DFT results

Crystal, Symmetry, Theory, Static dielectric constant
Pr3Si2O7Cl3, P21, DFT (r2SCAN), 12.5
Ca8Cr3RhV4O24, P-1, "r2SCAN+U, with HSE06's ε∞", 44.5